Computed values

r2SCAN predicts that LiCaZnF6 (space group P312) has a conventional cell volume (9 atoms) of 109.4 Å³.
r²SCAN+D3 gives orthorhombic holmium orthocobaltite a cell volume V of 200.0 Å³ and a number of atoms in the cell of 20.
PBEsol gives Mo3O7 (space group #119) a volume of the unit cell of 242.0 Å³, a number of atoms in the cell of 20 and a volume per atom of 12.10 Å³.
r2SCAN predicts that Cd2OS (space group #122) has a volume of the conventional unit cell (Z = 4) of 324.3 Å³.
r2SCAN gives Ta2NbN3 (space group #44) a unit-cell volume (Z = 4) of 274.5 Å³.
LDA gives BeOsSi (space group I4mm) a cell volume V (6 atoms) of 66.28 Å³.
PET-MAD-S 1.6 (machine-learned potential) predicts that Na2PbHgCl6 (space group #146) has a unit cell volume (hexagonal axes, 30 atoms) of 808.8 Å³.
PBEsol predicts that Pb5Ge4Si7 (space group #6) has a volume of the unit cell of 410.3 Å³ and a number of formula units Z of 1.